Compound	Space group	Method	Remark	Result
NiO3Pt	R-3, no. 148	r²SCAN	-	volume of the conventional unit cell (hexagonal axes) 314.8 Å³; number of atoms in the cell 30
Al2SiTe	I-42d, no. 122	HSE	-	conventional cell volume 421.6 Å³; number of formula units Z 4
O6ThTi2	P-31m, no. 162	r²SCAN	-	cell volume 113.0 Å³; number of formula units Z 1
Mg4CdIn	Amm2	r²SCAN	-	cell volume V (Z = 2) 263.2 Å³
AsIn3P2	Imm2, no. 44	r²SCAN	-	cell volume 319.6 Å³; number of formula units Z 2; volume per atom 26.63 Å³
Ba2LaFeO6	Fm-3m	r²SCAN	not the ground state	cell volume (Z = 4) 590.8 Å³
CoCr4O8Zn	F-43m, no. 216	GGA-PBEsol	-	volume of the unit cell 572.1 Å³; number of formula units Z 4
GeH6Sr	R-3m, no. 166	r²SCAN	-	unit cell volume (hexagonal axes, Z = 3) 247.0 Å³